Computed values

[r2SCAN meta-GGA] Sc4AgAuGa2 [R-3m, #166]: formation energy = -0.62 eV atom⁻¹
[r²SCAN+rVV10 with HSE06 band edges] CsCdBr3 [P63/mmc], Pr on Cd's site, in the growth that favours it most: defect formation energy of the +1 charge state for EF at the valence band edge = -1.89 eV, defect formation energy of the 0 charge state for EF at the valence band edge = 1.37 eV, defect formation energy of the -1 charge state for EF at the valence band edge = 4.63 eV
[r2SCAN meta-GGA] Au3Ag8, slab model of the (100) surface, about 9 Å thick ({510} on the underlying cubic axes), with Zn for the outermost Ag: density of electronic states g(E) within roughly 0.2 eV on either side of the Fermi level = 0.273 states/eV per atom
[HSE06 hybrid DFT] PdPt3Ag2S6 [C2/m]: V/N = 19.0 Å³ per atom
[vdW-DF3-opt2] Li2SiO3 [Cmc21]: formation energy = -2.69 eV atom⁻¹; vs expt.: formation enthalpy -1648.1 kJ/mol (298 K)
[r²SCAN+rVV10] Cd4TeS3 [R3m]: B/G = 3.68, longitudinal speed of sound = 3.85 km s⁻¹, shear sound velocity = 1.72 km s⁻¹, average sound speed v_avg = 1.94 km s⁻¹, θ_Debye = 192 K, minimum phonon thermal conductivity = 0.45 W/(m K)
[r2SCAN meta-GGA] TiZnSb2(100) surface [I-42d, #122]: E_vac − EF = 4.62 eV
[HSE06 hybrid DFT] NiAgCu6 [P2/m]: formation energy = 0.08 eV atom⁻¹
[HSE06+D3] MgMo2(OH)Te4Br [P3m1, #156]: formation energy = -0.87 eV atom⁻¹
[r²SCAN+rVV10] BaSrAg2Bi2 [P-3m1, #164]: R at λ = 450 nm = 51 %, R at λ = 550 nm = 52 %, R at λ = 633 nm = 51 %, R at λ = 650 nm = 50 %
[r2SCAN meta-GGA] Ti2W3Si4 [P2_1/c, #14]: R at λ = 450 nm = 44 %, R at λ = 550 nm = 47 %, R at λ = 633 nm = 52 %, R at λ = 650 nm = 53 %
[r2SCAN meta-GGA] BaCaMgAu2 [I-4m2]: EFG tensor eigenvalue Vzz for Ba = 5.56 ×10²¹ V/m², quadrupole asymmetry parameter for barium = 0.00, Ba quadrupolar coupling constant CQ (absolute value) = 31.7 MHz, highest-frequency Ba NQR line = 15.9 MHz, EFG tensor eigenvalue Vzz for Ca = 1.67 ×10²¹ V/m², quadrupole asymmetry parameter for calcium = 0.00
[r2SCAN meta-GGA] KNOF2 [Pnma], (100) surface, ending in 2 F over K: occupied surface-state energy referenced to the valence band top = 0.34 eV, energy separation of unfilled surface states below the conduction-band bottom = 0.11 eV, average surface stress (fxx + fyy)/2 (positive in tension) = 0.1 N/m
[r²SCAN+rVV10] V6Si5(110) (Ibam)/hafnium dihydride (101) (I4/mmm) junction: work of separation = 2.90 J/m2, minimum atom–atom distance between film and substrate = 1.85 angstrom, contact potential across the interface = 1.12 eV
[r²SCAN+rVV10] Cr2InAs3 [Cmc2_1, #36]: formation energy = -0.23 eV atom⁻¹
[PBEsol+D3(BJ)] SnGe5 [C222_1, #20], Ga on the Ge site (Ga_Ge) (site 2 of 4), 1 in 20 (remark: doubtful: it includes the strain energy of another functional's geometry): substitutional energy = 0.10 eV
[r²SCAN+rVV10] Rb3NaPa3Se8 [R-3m, #166]: fully spin-polarised energy range at the top of the valence band = 1.43 eV, opposite-spin conduction band edge above the CBM = 0.33 eV
[r²SCAN+rVV10] tantalum dioxide (100) (P4_2/mnm)/aluminum arsenate (0001) (P3_121) junction: minimum atom–atom distance between film and substrate = 1.76 angstrom, potential step due to the interface dipole = 0.981 eV
[r²SCAN with HSE06 band edges] Ag2SeF6 [P42/mnm], Ag vacancy, in the growth that favours it most (remark: further charges may be stable; By its imaginary polar vibration the perfect crystal would distort at 0 K, and these numbers are for the undistorted form; Its formation energy is below zero at every Fermi level, so either the crystal takes up this defect in bulk, or a competing phase that would limit it isn't listed): defect formation energy of the -1 charge state for EF at the valence band edge = 0.56 eV
[r2SCAN meta-GGA] FePdAl2 [P4/mmm, #123]: volume dependence of the magnetic moment, ∂ln m/∂ln V = 4.01, bulk modulus under hydrostatic loading = 146 GPa
[r2SCAN meta-GGA] MnAmSe3 [Cmcm, #63]: formation energy = -1.28 eV atom⁻¹
[HSE06 hybrid DFT] SrCeTi2O6 [I-42m]: calculated band gap in one spin channel = 3.12 eV
[r2SCAN meta-GGA] Ag16Hg7PdGe8O32 [P1, #1]: density = 7.65 g/cc, E_compound − E_competing phases = 72 meV per atom, crystal binding energy relative to isolated atoms = 3.52 eV atom⁻¹
[TASK] AgNCO [R-3, #148], Cd on the Ag site (Cd_Ag), 8.33% Cd: net spin magnetic moment per cell = 0.995 μ_B, maximum spin magnetic moment on a single atom = 0.307 μ_B